DFT results

When ZnSiN2 in P3m1 is calculated with r2SCAN, the unit cell volume (4 atoms) is 41.90 Å³ and the volume per atom is 10.48 Å³. We ran PET-OMat-S (machine-learned potential) on the Sc-Co-Ni compound Sc$_{6}$CoNi in Pmmm, #47 and found that its conventional cell volume is 162.7 Å³, its number of formula units Z is 1 and its volume per atom is 20.33 Å³.